Calculated properties

GGA-PBE predicts that Au (gold) has a conventional cell volume of 71.82 Å³ and a number of atoms in the cell of 4.